Computed values

When Ga5PN3Sb [R3m] is calculated with r2SCAN meta-GGA, the unit-cell volume (hexagonal axes, 30 atoms) is 491.9 Å³ and the volume per atom is 16.40 Å³. When NaGaGeO4 [Pna21] is calculated with r2SCAN meta-GGA, the cell volume V (28 atoms) is 397.9 Å³. When Li5AgTe3 [P-62m] is calculated with GGA-PBEsol, the volume of the unit cell is 223.3 Å³, the number of formula units Z is 1 and the volume per atom is 24.81 Å³. We ran r2SCAN meta-GGA on PdAu4Be5 [P4/mmm] and found that its unit-cell volume (Z = 1) is 124.7 Å³ and its volume per atom is 12.47 Å³. When SiPS2 [P2/m] is calculated with r2SCAN+rVV10, the volume of the conventional unit cell is 356.0 Å³, the number of formula units Z is 4 and the volume per atom is 22.25 Å³. When In2Ga2Sn [C2/m] is calculated with r2SCAN meta-GGA, the cell volume (10 atoms) is 237.5 Å³. We ran SevenNet-0 (machine-learned potential) on AgZnHgGaS2Se2 [Cm] and found that its cell volume is 394.3 Å³ and its number of atoms in the cell is 16. We ran GGA-PBE on Lu2NiSi3 [Pnnm] and found that its unit cell volume is 415.7 Å³ and its number of atoms in the cell is 24. We ran r2SCAN meta-GGA on Ca2CdUO6 [P21/c] and found that its volume of the unit cell (20 atoms) is 278.2 Å³ and its volume per atom is 13.91 Å³. We ran GGA-PBEsol on Cu4O3 [I41/amd] (remark: doubtful) and found that its unit cell volume (Z = 4) is 330.3 Å³. When SnSi4CGe4 [R3m] is calculated with GGA-PBEsol, the volume of the unit cell (hexagonal axes, 30 atoms) is 627.6 Å³. We ran PBE+U on double perovskite barium manganese tungstate and found that its cell volume V is 575.2 Å³ and its number of atoms in the cell is 40.